DFT results

| Formula | Symmetry | Theory | Result |
|---|---|---|---|
| Y3PtIn3Si2 | P-62m | DFT-r2SCAN | 5p-projected electron count per In site in the occupied bands 2.2; mean energy of the filled indium 5p states measured from the Fermi level -3.90 eV; 3p-projected electron count per Si site in the occupied bands 3.0; mean energy of the filled silicon 3p states measured from the Fermi level -3.20 eV |
| ZnSnP2O7 | P-1 | DFT-r2SCAN | 3d-projected electron count per Zn site in the occupied bands 9.9; VBM-referenced center of mass of the occupied Zn 3d partial DOS -5.43 eV; 5s-projected electron count per Sn site in the occupied bands 1.7; VBM-referenced center of mass of the occupied Sn 5s partial DOS -3.48 eV; 5p-projected electron count per Sn site in the occupied bands 1.1; VBM-referenced center of mass of the occupied Sn 5p partial DOS -4.02 eV |
| FeAl2TeO8 | Cmmm | r2SCAN+U | 3d-projected electron count per Fe site in the occupied bands 5.9; VBM-referenced center of mass of the occupied Fe 3d partial DOS -4.16 eV; 3p-projected electron count per Al site in the occupied bands 0.6; VBM-referenced center of mass of the occupied Al 3p partial DOS -4.66 eV; 5s-projected electron count per Te site in the occupied bands 0.7; VBM-referenced center of mass of the occupied Te 5s partial DOS -10.55 eV |
| Tl2SbF5 | Cmcm | r2SCAN+rVV10 | 5p-projected electron count per Sb site in the occupied bands 1.3; VBM-referenced center of mass of the occupied Sb 5p partial DOS -4.02 eV; 2p-projected electron count per F site in the occupied bands 5.6; VBM-referenced center of mass of the occupied F 2p partial DOS -3.63 eV |